According to DFT-r2SCAN, the monoclinic CCl8Sc5 (100) surface (space group C2/m) has a work function of 3.43 eV. According to DFT-r2SCAN, orthorhombic LaPd4Cu intermetallic (space group Cmmm) has an electrons per atom (filled shells, La 5d) of 1.9, a band centre from the Fermi level (filled shells, La 5d) of -2.85 eV, an electrons per atom (filled shells, La 4f) of 0.2, a band centre from the Fermi level (filled shells, La 4f) of -2.18 eV, an electrons per atom (filled shells, Pd 4d) of 9.4 and a band centre from the Fermi level (filled shells, Pd 4d) of -2.67 eV. At the PET-OMat-S (machine-learned potential) level, tetragonal copper manganese hafnium sulfide (Cu2MnHfS4) (space group I-42m) (+1% biaxial strain in the (010) plane) shows a volume of 20.5 Å³/atom. At the r2SCAN+rVV10 with HSE06 band edges level, a Cd monovacancy (V_{Cd}) in rhombohedral ordered Cd0.5Zn0.5Te (space group R3m) (in the growth that favours it most) (remark: further charges may be stable) shows a formation energy with Fermi level in mid gap of 0.64 eV. According to G0W0@r2SCAN, tetragonal niobium boride (Nb2B) (space group I4/mcm) has a lifetime of electrons at 2 eV by G0W0 of 9.1 fs, an inelastic mean free path of electrons at 2 eV by G0W0 of 5.6 nm, an inelastic mean free path of electrons at 5 eV by G0W0 of 0.6 nm, a lifetime of holes at 2 eV by G0W0 of 7.6 fs and an inelastic mean free path of holes at 2 eV by G0W0 of 1.8 nm. According to DFT-r2SCAN, orthorhombic GeNa2O3 (space group Cmc2_1) has an elastic constant (C11) of 118 GPa, an elastic constant (C12) of 54.8 GPa, an elastic constant (C13) of 34.3 GPa, an elastic constant (C22) of 98.3 GPa, an elastic constant (C23) of 37.4 GPa and an elastic constant (C33) of 88.0 GPa. At the r2SCAN+rVV10 with HSE06 band edges level, Fm-3m LiBr(100) on R-3m CuCrO2(1-102) shows a valence offset (film less substrate) of -1.56 eV and a conduction offset (film less substrate) of 1.31 eV. According to DFT-r2SCAN, monoclinic magnesium aluminum oxide (Mg7Al22O40) (space group Cm) has a net moment of 0.00 μB/atom. According to DFT-r2SCAN, tetragonal Gd2Pd2Cd intermetallic (space group P4/mbm) has an energy of formation of -0.77 eV/atom. At the r2SCAN+rVV10 level, monoclinic AgP2Se6 (space group C2/c) shows a nearest neighbours (P–Se) of 2.16 Å and a nearest neighbours (Ag–Se) of 2.58 Å. At the DFT-r2SCAN level, orthorhombic Y3Au4Al4 intermetallic (space group Immm) shows an interband ε2 (0.5 eV) of 54, an interband ε2 (0.75 eV) of 34, an interband ε2 (1 eV) of 27, an interband ε2 (1.25 eV) of 19, an interband ε2 (1.5 eV) of 19 and an interband ε2 (2 eV) of 17. At the DFT-r2SCAN level, monoclinic B4O12PrSc3 (space group C2/c) shows a rms displacement at 298 K (Pr, a) of 0.085 Å, a rms displacement at 298 K (Pr, b) of 0.082 Å, a rms displacement at 298 K (Pr, c) of 0.083 Å, a rms displacement at 298 K (Sc, a) of 0.072 Å, a rms displacement at 298 K (Sc, b) of 0.067 Å and a rms displacement at 298 K (Sc, c) of 0.072 Å.